Within HSE06, TaOI2 (Pmmn) is found to have a magnetic moment of 0.00 μB/formula unit.

Cs2MgGeCl6 (Fm-3m) was studied in r2SCAN+rVV10, where its magnetic moment equals 0.00 μB/formula unit.

Zn3Ga2Te2O12 (P1) was studied in r²SCAN, where its magnetic moment equals 0.00 μB/formula unit.

MnPt2 (Pnma) was studied in PBEsol, where its magnetic moment equals 0.00 μB/formula unit.